## LiLaPd6B (F-43m, no. 216)
PET-MAD corrected by r2SCAN, by thermodynamic integration results
melting point by a potential corrected by DFT: 1157 K
heat of fusion by a potential corrected by DFT: 144.0 kJ/mol
change of volume on melting by a potential corrected by DFT: 4.1 %